Within HSE06, C at an interstitial site in a-Zr₁₈.₁₈Al₁₈.₁₈O₆₃.₆₄ (at.%) (average over sites) (remark: this method failed its lab check; a learned potential made the glass) is found to have a charge-state transition level (2-/3-) referenced to the VBM of 4.68 eV, a charge-state transition level (2-/3-) under the CBM of 0.59 eV, a charge-state transition level (3-/4-) referenced to the VBM of 3.76 eV, a charge-state transition level (3-/4-) under the CBM of 1.51 eV, a charge-state transition level (4+/2+) referenced to the VBM of 2.77 eV and a charge-state transition level (4+/2+) under the CBM of 2.50 eV.